First-principles data

Task: estimate the r2SCAN result for RbNbAsO5Cl in P4/nmm.
Answer: unit cell volume 347.4 Å³, number of atoms in the cell 18 and volume per atom 19.30 Å³

Q: What does HSE06 give for Ti2Cd in Fmmm?
A: The unit cell volume is 218.9 Å³, the number of formula units Z is 4 and the volume per atom is 18.24 Å³.

Task: estimate the r2SCAN result for KNaRuO4 in Pnna.
Answer: unit cell volume 397.6 Å³, number of atoms in the cell 28 and volume per atom 14.20 Å³

Q: What does PBE give for Ni2CuAl in P3m1?
A: The unit cell volume (Z = 3) is 140.7 Å³ and the volume per atom is 11.72 Å³.

Task: estimate the PBEsol result for Ba3SrCa2 in P4/mmm.
Answer: unit cell volume 308.4 Å³, number of formula units Z 1 and volume per atom 51.40 Å³

Q: What does PBE+D3(BJ) give for LaAlSe3 in I-4m2?
A: The unit cell volume (Z = 2) is 293.1 Å³ and the volume per atom is 29.31 Å³.

Task: estimate the WC result for NiAu2Zn in Fm-3m.
Answer: unit cell volume 233.4 Å³, number of atoms in the cell 16 and volume per atom 14.59 Å³

Q: What does r2SCAN give for MgSiAs2 in C222?
A: The unit cell volume is 559.9 Å³ and the number of atoms in the cell is 24.

Task: estimate the rev-vdW-DF2 result for Sn3Pb3C4Ge2 in P3m1.
Answer: unit cell volume 260.8 Å³ and number of formula units Z 1

Q: What does r2SCAN+rVV10 give for Cs2NiPdCoS4 in C2/m?
A: The unit cell volume (18 atoms) is 440.6 Å³ and the volume per atom is 24.48 Å³.

Q: What does r2SCAN give for Pr5Co2B6 in R-3m?
A: The unit cell volume (hexagonal axes, 39 atoms) is 649.7 Å³.

Task: estimate the r2SCAN+rVV10 result for Cs4FeS5 in Cmmm.
Answer: unit cell volume 1502 Å³ and number of formula units Z 4

Q: What does MACE-MPA-0 (machine-learned potential) give for Pt5Zn3 in Cmmm?
A: The unit cell volume is 237.8 Å³ and the number of formula units Z is 2.

Task: estimate the PBE result for LaZn2SnAs in P4/nmm.
Answer: unit cell volume (Z = 2) 226.5 Å³

Q: What does r2SCAN give for Ca3Cu8Sn4 in P63mc?
A: The unit cell volume (Z = 2) is 549.6 Å³.

Task: estimate the HSEsol result for CaCu2TeBr2 in P-3m1.
Answer: unit cell volume 320.8 Å³ and number of formula units Z 2